Calculated properties

hexagonal tungsten mononitride (space group P-6m2, no. 187) by DFT-PBEsol → conventional cell volume 20.16 Å³, number of atoms in the cell 2, volume per atom 10.08 Å³
FeIrNiGa intermetallic (space group F-43m, no. 216) by TM → unit cell volume 202.3 Å³, number of formula units Z 4, volume per atom 12.64 Å³
CoTaSe2Te2 (space group P-6m2) by r²SCAN+rVV10 → cell volume V (Z = 1) 136.0 Å³
WAu3 intermetallic (space group P4/nmm, no. 129) by DFT-HSE06 → volume of the conventional unit cell 137.4 Å³, number of formula units Z 2, volume per atom 17.17 Å³
titanium molybdenum gallium hydride Ti3Mo2Ga3H (space group C2/m, no. 12) by DFT-r2SCAN → conventional cell volume 504.7 Å³, number of formula units Z 4, volume per atom 14.02 Å³
SrAu2 intermetallic (space group P6/mmm, no. 191) by PW91 → cell volume (Z = 1) 78.12 Å³, volume per atom 26.04 Å³
Cd2Hg4S5Se (space group P3m1, no. 156) by DFT-r2SCAN → conventional cell volume 318.1 Å³, number of formula units Z 1, volume per atom 26.50 Å³
magnesium cadmium telluride MgCd3Te4 (space group Amm2, no. 38) by PET-OMat-S (machine-learned potential) → unit cell volume 574.0 Å³, number of formula units Z 2
cesium palladium telluride Cs2PdTe2 (space group C2/m, no. 12) by DFT-HSE06 → unit cell volume 390.6 Å³, number of formula units Z 2
Ga3AlP2Sb2 (space group R3m) by DFT-PBEsol → volume of the unit cell (hexagonal axes) 584.1 Å³, number of atoms in the cell 24, volume per atom 24.34 Å³
zinc gallium fluoride ZnGaF5 (space group Immm, no. 71) by DFT-PBEsol → conventional cell volume 179.4 Å³, number of formula units Z 2
Au2ZnSiTe4 (space group I-42m, no. 121) by PET-OMat-S (machine-learned potential) → volume of the unit cell (Z = 2) 485.3 Å³, volume per atom 30.33 Å³
TiGeO4 (space group Cmmm, no. 65) by DFT-PBE → unit cell volume (Z = 2) 123.0 Å³, volume per atom 10.25 Å³
Pb2Sn2Se3Te (space group Pmmm) by optB86b-vdW → cell volume V (8 atoms) 235.0 Å³
HgTe (mercury telluride) (space group P6_3/mmc, no. 194) by optB86b-vdW → unit cell volume 140.0 Å³, number of formula units Z 2
tin rhenium sulfide SnReS4 (space group P-6m2, no. 187) by DFT (LDA) → volume of the conventional unit cell (Z = 1) 113.7 Å³